Calculated properties

[r2SCAN] HfMnIr2 [Pmmm, #47]: Hf 5d electron count per atom (filled states) = 3.0, occupied Hf 5d band centre relative to EF = -3.33 eV, Mn 3d electron count per atom (filled states) = 5.5, occupied Mn 3d band centre relative to EF = -3.05 eV, Ir 5d electron count per atom (filled states) = 8.1, occupied Ir 5d band centre relative to EF = -3.01 eV